According to r2SCAN meta-GGA, Sc₃FeRh₄ [No. 123] has a volume of 16 Å³/atom.

At the r²SCAN+rVV10 level, CeSe2I2 [C2/m] shows a volume of 36 Å³/atom.

At the r2SCAN meta-GGA level, SrMoO₃ [No. 62] shows a volume of 13 Å³/atom.

According to r²SCAN+rVV10, RbCuMgCl6 [C2] has a volume of 27 Å³/atom.

According to r2SCAN meta-GGA, Ca4Ga2Si5 [P2/m] has a volume of 22 Å³/atom.

According to r²SCAN+rVV10, CdZnTeSe [No. 160] has a volume of 28 Å³/atom.

At the r2SCAN meta-GGA level, NaGaGeO4 [I-4] shows a volume of 14 Å³/atom.

At the PET-OMat-S (machine-learned potential) level, GaScInN₃ [No. 9] shows a volume of 14 Å³/atom.

At the PET-MAD-S 1.6 (machine-learned potential) level, Mo₂VSi₂ [No. 127] (+1.2% biaxial strain in the (001) plane) shows a volume of 14 Å³/atom.

According to PBEsol+D3, Cd₃ZnTe₃S [No. 25] has a volume of 28 Å³/atom.

At the r2SCAN meta-GGA level, Y₄Au₃Li [No. 123] shows a volume of 24 Å³/atom.

According to r²SCAN+rVV10, CaHCl3 [P21/c] has a volume of 21 Å³/atom.